{"compound": "Al2CO", "space_group": "I-42d", "system": "(110) surface", "method": "r²SCAN+rVV10", "surface formation energy [J/m²]": 2.2}
{"compound": "TaFe3", "space_group": "Cmcm", "system": "(221) surface", "method": "DFT (r2SCAN)", "surface formation energy [J/m²]": 2.6}
{"compound": "yttrium oxyfluoride(101) surface", "space_group": "Pnma, #62", "system": "terminated by F (out of YF), with Y (out of YF) and O beneath", "method": "DFT (r2SCAN)", "surface formation energy [J/m²]": 1.0}
{"compound": "Cs2AsCl5(312) surface", "space_group": "I4mm, #107", "method": "r²SCAN+rVV10", "surface formation energy [J/m²]": 0.2}
{"compound": "WZ gallium arsenide(21-30) surface", "method": "DFT (r2SCAN)", "surface formation energy [J/m²]": 0.6, "measured": "GaAs (zinc-blende, F-43m): surface energy 0.86 J/m² ((110) face)"}
{"compound": "antifluorite dipotassium oxide(211) surface", "method": "DFT (r2SCAN)", "surface formation energy [J/m²]": 0.4}
{"compound": "Sr4Zr3Ti3O16(110) surface", "space_group": "C2, #5", "method": "DFT (r2SCAN)", "surface formation energy [J/m²]": 1.2}
{"compound": "Sn7Ge16TaO48", "space_group": "C2", "system": "(021) surface", "method": "DFT (r2SCAN)", "surface formation energy [J/m²]": 0.9}
{"compound": "Mn5Fe(130) surface", "space_group": "Cmmm, #65", "method": "DFT (r2SCAN)", "surface formation energy [J/m²]": 2.1}
{"compound": "Ti3GaO(130) surface", "space_group": "Cmcm, #63", "method": "DFT (r2SCAN)", "surface formation energy [J/m²]": 1.7}
{"compound": "Ru2B3", "space_group": "P63/mmc", "system": "(20-25) surface", "method": "DFT (r2SCAN)", "surface formation energy [J/m²]": 2.9}
{"compound": "Sn5As4P(100) surface", "space_group": "I4/mmm, #139", "system": "d_slab = 6.0 Å", "method": "DFT (r2SCAN)", "remark": "doubtful: the cell's symmetry or starting geometry may have kept it from a lower structure", "surface formation energy [J/m²]": 0.6}
{"compound": "Mg14GaAl(20-21) surface", "space_group": "P-6m2, #187", "method": "DFT (r2SCAN)", "surface formation energy [J/m²]": 0.7}
{"compound": "YTh2B6C3(20-21) surface", "space_group": "P6/mmm, #191", "method": "DFT (r2SCAN)", "surface formation energy [J/m²]": 1.9}
{"compound": "Ca3Mg2Al7", "space_group": "C2/m", "system": "(100) surface, 9.2 Å film", "method": "HSE03", "remark": "doubtful: it includes the strain energy of another functional's geometry", "surface formation energy [J/m²]": 0.8}
{"compound": "Ag2InBSe4(100) surface", "space_group": "I-4, #82", "method": "r²SCAN+rVV10", "surface formation energy [J/m²]": 0.7}
{"compound": "KSb4F13(110) surface", "space_group": "I-4, #82", "system": "terminated by half a layer of K, with F beneath", "method": "DFT (r2SCAN)", "surface formation energy [J/m²]": 0.2}
{"compound": "germania(100) surface", "space_group": "Pnma, #62", "system": "d_slab = 9.7 Å", "method": "hybrid DFT (HSE06)", "surface formation energy [J/m²]": 1.5}
{"compound": "Mg2NbIr", "space_group": "F-43m", "system": "(110) surface, 13.5 Å film", "method": "PET-OMat-S (machine-learned potential)", "surface formation energy [J/m²]": 1.5}
{"compound": "iron(II) fluoride(110) surface", "space_group": "C2/m, #12", "system": "d_slab = 9.2 Å", "method": "hybrid DFT (HSE06)", "remark": "not the ground state; doubtful: it includes the strain energy of another functional's geometry", "surface formation energy [J/m²]": 0.5}
{"compound": "Cs5KTi2O7(10-1) surface", "space_group": "P-1, #2", "method": "DFT (r2SCAN)", "surface formation energy [J/m²]": 0.3}
{"compound": "Al3AsSe3(20-25) surface", "space_group": "R3m, #160", "method": "r²SCAN+rVV10", "surface formation energy [J/m²]": 0.8}
{"compound": "Ti6Ni7Al16(110) surface", "space_group": "Fm-3m, #225", "system": "spin-restricted", "method": "DFT (r2SCAN)", "surface formation energy [J/m²]": 1.9}
{"compound": "BaPdSn(001) surface", "space_group": "P213, #198", "system": "d_slab = 3.5 Å", "method": "HISS", "remark": "doubtful: it includes the strain energy of another functional's geometry", "surface formation energy [J/m²]": 0.7}